Simulation summary

At the DFT (PBEsol) level, Rb3VO8 [I-42m] shows a lowest zone-center optical phonon frequency (negative if imaginary) of 37.94 cm^-1, an average ε∞ of 2.995, a mean linear thermal expansivity at 300 K of 36.33 10⁻⁶/K, a Grüneisen parameter at 300 K of 1.698, a CP(T = 300 K) of 252.4 J/(mol K) and a third-law entropy at 298.15 K of 332.3 J/(mol K). At the DFT (PBEsol) level, alpha-LiFeO2-type LiInO2 shows a lowest zone-center optical phonon frequency (negative if imaginary) of 125.8 cm^-1, a mean linear thermal expansivity at 300 K of 15.31 10⁻⁶/K, a Grüneisen parameter at 300 K of 1.272, a CP(T = 300 K) of 83.68 J/(mol K) and a third-law entropy at 298.15 K of 86.24 J/(mol K). At the PET-OMAD-S (machine-learned potential) level, CdZnTe2 [P-4m2] shows a lowest zone-center optical phonon frequency (negative if imaginary) of 44.51 cm^-1, a mean linear thermal expansivity at 300 K of 6.900 10⁻⁶/K, a Grüneisen parameter at 300 K of 0.682, a CP(T = 300 K) of 97.24 J/(mol K) and a third-law entropy at 298.15 K of 176.60 J/(mol K). According to DFT (PBEsol), D022 TaAl3 has a lowest zone-center optical phonon frequency (negative if imaginary) of 162.8 cm^-1, a mean linear thermal expansivity at 300 K of 8.772 10⁻⁶/K, a linear thermal expansion coefficient perpendicular to the c axis at 300 K of 8.403 10⁻⁶/K, a linear thermal expansion coefficient parallel to the c axis at 300 K of 9.511 10⁻⁶/K, a Grüneisen parameter at 300 K of 1.561 and a CP(T = 300 K) of 89.28 J/(mol K). In the lab, it shows a linear thermal expansion coefficient of 11.7 10⁻⁶/K.